According to rVV10, LuSc3C2F4 (space group Cm) has a cell volume of 274.4 Å³ and a number of formula units Z of 2.

At the PBEsol level, CoNiPt₂ (space group P1̄) shows a unit cell volume (8 atoms) of 103.4 Å³.

According to SevenNet-l3i5 (machine-learned potential), Pb2HgSn3S6 (space group C2/m) has a cell volume V of 646.4 Å³, a number of formula units Z of 2 and a volume per atom of 26.93 Å³.

At the HSE06 level, MoNi2 (space group Cmcm) shows a cell volume V (12 atoms) of 142.4 Å³.

At the r²SCAN level, Co₂Ge₃ (space group C2/c) shows a conventional cell volume (20 atoms) of 292.5 Å³.

According to r2SCAN+U, Na₂Mn₃Cl₈ (space group R3̄m) has a unit cell volume (hexagonal axes, 39 atoms) of 945.0 Å³.

At the r²SCAN level, CuMo₇ (space group P4/mmm) shows a cell volume (Z = 1) of 122.7 Å³ and a volume per atom of 15.34 Å³.

According to AM05, Ba3GeO (space group Pm-3m) has a volume of the unit cell (5 atoms) of 151.1 Å³.

At the OFR2 level, Zr₃Ni (space group P4/mmm) shows a volume of the conventional unit cell (Z = 1) of 76.74 Å³ and a volume per atom of 19.18 Å³.

According to r²SCAN, La₄Pd₃Sn (space group Pmm2) has a conventional cell volume (Z = 1) of 219.5 Å³.

At the PBE level, calcite-type aluminium orthoborate shows a unit cell volume (hexagonal axes, 30 atoms) of 244.8 Å³ and a volume per atom of 8.161 Å³.

According to r²SCAN, MoO3 (space group Pna21) has a unit-cell volume (Z = 4) of 217.1 Å³ and a volume per atom of 13.57 Å³.

According to PBEsol, BaAg₂TiSSe₃ (space group Cm) has a volume of the unit cell of 405.5 Å³, a number of formula units Z of 2 and a volume per atom of 25.34 Å³.

At the r2SCAN+rVV10 level, Li₂Ga (space group Cmcm) shows a volume of the unit cell (12 atoms) of 181.4 Å³.

According to HSE06+D3(BJ), BiSbAs₂ (space group R3m) has a cell volume (hexagonal axes) of 311.3 Å³, a number of atoms in the cell of 12 and a volume per atom of 25.94 Å³.

At the LDA level, rhombohedral graphite (carbon) (space group R3̄m) shows a unit cell volume (hexagonal axes) of 51.78 Å³ and a number of atoms in the cell of 6.